crystal & space group & expt. & method & result \\
\hline
C$_4$H$_{16}$Fe$_3$N$_4$Se$_4$ & C2/c & - & r2SCAN+rVV10 shifted to the HSE06 gap & refractive index at 589 nm (along b) 2.27; refractive index at 589 nm (at 14° from c) 2.48; refractive index at 589 nm (at 45° from a) 2.64 \\
Na$_2$HPO$_4$·H$_2$O & P$\bar{1}$ & - & r2SCAN shifted to the HSE06 gap & refractive index at 589 nm (at 31° from a) 1.50; refractive index at 589 nm (at 42° from b) 1.52; refractive index at 589 nm (at 50° from b) 1.54 \\
C$_6$H$_4$N$_2$O$_4$ & P2$_1$/c & - & r2SCAN+rVV10 shifted to the HSE06 gap & refractive index at 589 nm (at 5° from c) 1.81; refractive index at 589 nm (along b) 1.90; refractive index at 589 nm (nearly perpendicular to the bc plane) 2.12 \\
Cs2NaTlI4 & P2/m & - & r2SCAN shifted to the HSE06 gap+SOC & refractive index at 589 nm (nearly perpendicular to the ab plane) 1.96; refractive index at 589 nm (along b) 1.98; refractive index at 589 nm (at 7° from a) 1.99 \\
Cs$_3$AcU$_2$S$_9$ & P$\bar{3}$m1 & - & r2SCAN shifted to the HSE06 gap+SOC & refractive index at 589 nm (across c) 2.65; refractive index at 589 nm (along c) 2.90 \\
Ca$_6$PN$_2$I$_3$ & C2/m & - & r2SCAN+rVV10 shifted to the HSE06 gap & refractive index at 589 nm (along b) 2.43; refractive index at 589 nm (along a) 2.43; refractive index at 589 nm (perpendicular to the ab plane) 2.46 \\
Rb₂UCl₄F₂ & C2/m, #12 & - & r2SCAN+U shifted to the HSE06 gap & refractive index at 589 nm (at 50° from a) 1.60; refractive index at 589 nm (at 40° from c) 1.67; refractive index at 589 nm (along b) 1.68 \\
RbReCl$_4$ & Cmcm & - & r2SCAN+rVV10 shifted to the HSE06 gap & refractive index at 589 nm (along a) 2.30; refractive index at 589 nm (along b) 1.47; refractive index at 589 nm (along c) 1.64 \\
C$_{14}$H$_{12}$Br$_4$ & P$\bar{1}$ & - & r2SCAN+rVV10 shifted to the HSE06 gap & refractive index at 589 nm (at 48° from a) 1.81; refractive index at 589 nm (at 14° from b) 1.93; refractive index at 589 nm (at 37° from c) 2.32 \\
EuNpO$_3$ & Pnma & - & r2SCAN shifted to the HSE06 gap & refractive index at 589 nm (along a) 2.89; refractive index at 589 nm (along b) 2.83; refractive index at 589 nm (along c) 2.72 \\
ordered Rb$_{0.5}$K$_{0.5}$AuS & Amm2 & - & r2SCAN+rVV10 shifted to the HSE06 gap & refractive index at 589 nm (along a) 2.49; refractive index at 589 nm (along b) 2.03; refractive index at 589 nm (along c) 2.33 \\
NbSbO$_4$ & Pnna & NbSbO4 (stibiocolumbite, Pna21): refractive index 2.4588 (at 589 nm, greatest principal value, natural mineral, may contain Ta), refractive index 2.4588 (single crystal, at 589 nm, greatest principal value) & r2SCAN shifted to the HSE06 gap & refractive index at 589 nm (along a) 2.43; refractive index at 589 nm (along b) 2.36; refractive index at 589 nm (along c) 2.37 \\
CsNaSiH$_6$ & P312 & - & r2SCAN shifted to the HSE06 gap & refractive index at 589 nm (across c) 1.68; refractive index at 589 nm (along c) 1.71 \\
CuSnAsSe$_3$ & P2$_1$/m & - & r2SCAN shifted to the HSE06 gap & refractive index at 589 nm (at 22° from a) 4.49; refractive index at 589 nm (at 11° from c) 4.22; refractive index at 589 nm (along b) 6.06 \\
ordered GeSe$_{0.75}$S$_{0.25}$ & P$\bar{1}$ & - & r2SCAN+rVV10 shifted to the HSE06 gap & refractive index at 589 nm (at 34° from b) 4.34; refractive index at 589 nm (at 43° from a) 4.31; refractive index at 589 nm (at 23° from c) 4.59 \\
InV$_3$O$_9$ & C2/c & - & r2SCAN shifted to the HSE06 gap & refractive index at 589 nm (along b) 1.99; refractive index at 589 nm (at 26° from a) 2.01; refractive index at 589 nm (at 62° from c) 2.01 \\
Na$_3$LaNd$_2$Te$_6$ & C2/m & - & r2SCAN+rVV10 shifted to the HSE06 gap & refractive index at 589 nm (perpendicular to the ab plane) 2.82; refractive index at 589 nm (along b) 3.09; refractive index at 589 nm (along a) 3.09 \\
C$_{12}$H$_8$Br$_2$N$_4$Ni & Pnnm & - & r2SCAN+rVV10 shifted to the HSE06 gap & refractive index at 589 nm (along a) 1.96; refractive index at 589 nm (along b) 2.04; refractive index at 589 nm (along c) 1.65 \\
La$_2$CuP$_2$O & C2/m & - & r2SCAN shifted to the HSE06 gap & refractive index at 589 nm (along b) 3.15; refractive index at 589 nm (perpendicular to the bc plane) 3.07; refractive index at 589 nm (along c) 3.70 \\
AlTaO$_4$ & Pnc2 & - & r2SCAN shifted to the HSE06 gap & refractive index at 589 nm (along a) 2.11; refractive index at 589 nm (along b) 2.11; refractive index at 589 nm (along c) 2.00 \\
Al$_2$Cr$_4$Se$_9$ & P$\bar{3}$c1 & - & r2SCAN shifted to the HSE06 gap & refractive index at 589 nm (across c) 3.87; refractive index at 589 nm (along c) 4.18 \\
Ba$_2$CaIn$_2$As$_4$ & C2/m & - & r2SCAN+rVV10 shifted to the HSE06 gap & refractive index at 589 nm (at 10° from c) 3.59; refractive index at 589 nm (along b) 3.60; refractive index at 589 nm (at 29° from a) 4.03 \\
AgTiF$_5$ & C2/c & - & r2SCAN shifted to the HSE06 gap & refractive index at 589 nm (along c) 1.60; refractive index at 589 nm (along b) 1.76; refractive index at 589 nm (perpendicular to the bc plane) 1.79 \\
HfVO4F & C2/m & - & r2SCAN shifted to the HSE06 gap & refractive index at 589 nm (along b) 1.97; refractive index at 589 nm (at 3° from a) 2.07; refractive index at 589 nm (nearly perpendicular to the ab plane) 2.13 \\